Cs₂TiO₃ (space group Cmce) by r2SCAN+U => ΔEf -2.61 eV per atom
Cu₃Ag (space group Pmmn) by DFT-r2SCAN => crystal density 9.539 g/cc, avg. NN distance rNN 2.559 angstrom, lattice parameter along the a axis 4.280 angstrom, lattice parameter b 5.264 angstrom, c lattice constant 4.613 angstrom, average of the 12 shortest interatomic distances from the Ag site 2.654 angstrom
SrCuCrS₃ (space group Cmcm), all spins aligned parallel by SCAN0 => maximum spin magnetic moment on a single atom 3.073 Bohr magnetons
CaCd₃O₄ (space group Imm2), temperature: 300 by Boltzmann equation in PET-MAD, on a structure that the potential relaxed and DFT didn't => wave-like tunneling fraction of κL at 300 K from the Boltzmann transport equation with a machine learning potential 1.90 %, relative weight of the four-phonon channel in the scattering of phonons that carry heat, from MLIP-based Boltzmann transport at 300 K 10.6 %, cutoff MFP giving half of the total lattice thermal conductivity at 300 K by the BTE with a machine-learned force field 90.7 nm, MLIP lattice thermal conductivity in the a direction at 300 K from the phonon BTE 10.68 W/m·K, MLIP-BTE κl ∥ b at 300 K 18.77 W/m·K, κph ∥ c (300 K, BTE, ML potential) 7.69 W/m·K
Ca₃FeAlSi₃O₁₂ (space group Ia-3) by r2SCAN+U => elastic shear modulus 97.5 GPa, E 244 GPa, ν 0.25, crystal density 3.72 g/cc, K 163 GPa, A^U 0.02
Cs₂KRhF₆ (space group Fm-3m) by DFT-r2SCAN => centre of the most intense infrared absorption band 502 cm⁻¹, absolute infrared intensity of the most intense band 1237 km/mol, total infrared absorption intensity 1685 km/mol, max. polar LO freq. 549 cm⁻¹
Rb2TiAt6 (space group Fm-3m) by r2SCAN+rVV10 => electron DOS effective mass 5.8 m_e, 300 K effective density of conduction-band states NC 3.5e+20 per cm³, gap to the next-higher conduction band 0.00 eV, hole effective mass 0.85 m_e, density of states effective mass of holes 3.4 m_e, Nv at 300 K 1.6e+20 per cm³
ScZr5Zn4 (space group P4/mmm) by DFT-r2SCAN => saturation magnetisation μ_0M_s 0.049 T, spin polarization at the Fermi level 8 %
SrLaPd₅Ge₂ (space group P4/mmm) by DFT-r2SCAN => ρ × λ (worst axis) 15.4 ×10⁻¹⁶ Ω m²
C₉H₁₁ClCu₂O₁₀ (space group Cmcm) by r2SCAN+rVV10 => asymptotic Curie temperature -10 K
AgMg2InTe4 (space group I-42m), (110) surface by band alignment in G0W0 (on r2SCAN's bands) => G0W0 ionization potential of the most stable surface 6.59 eV, surface EA (G0W0) 4.17 eV
Mg₁₂Au₂Ga₅ (space group C2/m) by DFT-r2SCAN => Au 5d PDOS per atom integrated over occupied states 9.7, DOS-weighted average of E − EF over occupied Au 5d states -5.48 eV, Ga 4s PDOS per atom integrated over occupied states 1.6, DOS-weighted average of E − EF over occupied Ga 4s states -6.38 eV, Ga 4p PDOS per atom integrated over occupied states 3.3, DOS-weighted average of E − EF over occupied Ga 4p states -2.97 eV